Calculated properties

low quartz (SiO₂)
functional: DFT-r2SCAN
volume of the conventional unit cell: 113.7 Å³
number of formula units Z: 3

InGa₅P₃Sb₃ (P3m1, #156)
functional: DFT-PBEsol
unit-cell volume: 300.7 Å³
number of atoms in the cell: 12
volume per atom: 25.06 Å³

AuAlTe₂ (R3m, #160)
functional: DFT-PBEsol
conventional cell volume (hexagonal axes, 12 atoms): 361.9 Å³
volume per atom: 30.16 Å³

YScB₄N₆ (Cm, #8)
functional: DFT-r2SCAN
unit cell volume: 199.7 Å³
number of formula units Z: 2

Ca3WO6 (P21/c)
functional: r2SCAN+U
cell volume (Z = 2): 257.0 Å³
volume per atom: 12.85 Å³

V₂Ni₃ (I4/mmm, #139)
functional: DFT-PBEsol
unit cell volume: 112.0 Å³
number of formula units Z: 2
volume per atom: 11.20 Å³

InNHCl (Pm)
functional: HSE06+D3
conventional cell volume (24 atoms): 372.0 Å³

W₃Rh₅ (Amm2, #38)
functional: DFT-r2SCAN
volume of the conventional unit cell: 229.6 Å³
number of atoms in the cell: 16

TlNb₃S₆ (P6̄2m, #189)
functional: DFT-r2SCAN
conventional cell volume (Z = 1): 238.8 Å³

Cu₃Ni (Pm3̄m, #221)
functional: PET-OMat-S (machine-learned potential)
volume of the unit cell: 45.93 Å³
number of atoms in the cell: 4

ZrO2 (Pbcn)
functional: MACE-MPA-0 (machine-learned potential)
cell volume: 156.0 Å³
number of atoms in the cell: 12
volume per atom: 13.00 Å³

B2PSb (R3m)
functional: DFT-PBEsol
unit cell volume (hexagonal axes): 176.0 Å³
number of atoms in the cell: 12
volume per atom: 14.67 Å³